Simulation summary

Y4C2Cl in R-3m by rev-vdW-DF2 => energy barrier for interlayer sliding 7.55 meV Å⁻², sliding barrier ΔE_slide (larger value if there are two inequivalent gaps) 7.55 meV Å⁻²
monoclinic titanium triselenide in P21/m, #11 by r2SCAN => energy barrier for interlayer sliding 1.13 meV Å⁻², sliding barrier ΔE_slide (larger value if there are two inequivalent gaps) 1.13 meV Å⁻²
trigonal Ca4Ag7Co15Mn6O42 in P3, #143 by r2SCAN+U+rVV10 => energy barrier for interlayer sliding 0.62 meV Å⁻²
rhombohedral Bi3S4 in R-3m, #166 by r2SCAN+rVV10 => energy barrier for interlayer sliding 2.19 meV Å⁻², sliding barrier ΔE_slide (larger value if there are two inequivalent gaps) 2.19 meV Å⁻²
rhombohedral CsAg in R-3m, #166 by r2SCAN+rVV10 => energy barrier for interlayer sliding 0.00 meV Å⁻², sliding barrier ΔE_slide (larger value if there are two inequivalent gaps) 0.00 meV Å⁻²
orthorhombic germanium monoselenide in Cmcm, #63 by r2SCAN+D4 => energy barrier for interlayer sliding 5.41 meV Å⁻²
2H-molybdenum diselenide by r2SCAN+rVV10 => energy barrier for interlayer sliding 2.75 meV Å⁻², sliding barrier ΔE_slide (larger value if there are two inequivalent gaps) 2.75 meV Å⁻²
trigonal NbSeS in P321, #150 by r2SCAN+rVV10 => energy barrier for interlayer sliding 0.22 meV Å⁻², sliding barrier ΔE_slide (larger value if there are two inequivalent gaps) 0.22 meV Å⁻²